| Formula | Symmetry | Theory | Remark | Total spin moment per formula unit [μB] |
|---|---|---|---|---|
| wurtzite ZnO | - | r2SCANh | - | 0.00 |
| Pb4SeS3 | R-3m | r2SCAN+rVV10 | - | 0.00 |
| GdAgGe | P-62m | DFT (LDA) | other calculations of this phase find no net moment | 7.02 |
| Sc3RhCo2 | P4/mmm | hybrid DFT (HSE06) | another spin order may be lower | 0.53 |
| Ca2NiCl2 | P-3m1 | r2SCAN+rVV10 | - | 0.00 |
| Ag2RhCu | P4mm | r2SCAN+SOC | another spin order may be lower | 0.70 |
| Zn2PbAs2 | P-3m1 | DFT (r2SCAN) | - | 0.00 |
| Ca4NiCd | F-43m | DFT (r2SCAN) | - | 0.00 |
| Cu2SnPS4F | P21/c | r2SCAN+rVV10 | - | 0.00 |
| TaRe2Al | Fm-3m | DFT (r2SCAN) | - | 0.00 |
| Ba2ZnNpO6 | Fm-3m | r2SCAN+U | - | 0.00 |
| Na4TlNiO3 | P4/mmm | DFT (r2SCAN) | - | 0.00 |